DFT results

full matrix elements in PBEsol, on HSE06's bands run on zinc-blende beryllium sulfide finished: hole mobility from full matrix elements = 190 cm²/(V s)